Calculations on MnRu₂Co₃ (space group No. 12) (same cell size and shape as MnFe₂Co₃) with PBEsol+DMFT yield a computed E_g of 0.00 eV.